DFT results

cubic Sr4MnTi3O12 in Im-3m, no. 229 by r²SCAN+U -> volume of the conventional unit cell 467.6 Å³, number of formula units Z 2